First-principles data

hybrid DFT (HSE06) predicts that Ba$_{4}$ZnGa$_{12}$Sn$_{4}$P$_{6}$ [I-43m] has a theoretical band gap E$_{g}$ of 0.89 eV. r2SCAN with HSE06 band edges gives interstitial Mg in MgMoO4·H2O [P-1] (remark: further charges may be stable) a full width at half maximum of the emission band at 300 K for hole capture at charge +1 of 0.73 eV. DFT (r2SCAN) gives MgZn$_{2}$WO$_{6}$ [R3] (remark: signs depend on the cell's orientation) a r33 (electronic contribution) of 0.04 pm/V, a r51 (electronic contribution) of -0.29 pm/V, a r13 (electronic contribution) of -0.28 pm/V, a r41 (electronic contribution) of 0.00 pm/V, a r22 (electronic contribution) of -0.33 pm/V and a r11 (electronic contribution) of -0.37 pm/V. DFT (r2SCAN) gives Pt$_{2}$CuAl [Cmmm] an E$_{f}$ of -0.71 eV atom⁻¹.